YAlB2O6 in C2/c by AFQMC on the volume (with the RPA's size correction) => V_AFQMC 8.61 Å³/atom, volume correction ΔV/V from AFQMC -0.1 %, AFQMC bulk modulus 228 GPa